TbYSb$_{2}$ (P4/mmm, #123), H$_\text{i}$ by r²SCAN (remark: in a cell of 8 atoms) => E$_{bind}$ (single H interstitial) -1.09 eV, ΔV on adding one H atom 0.0 Å³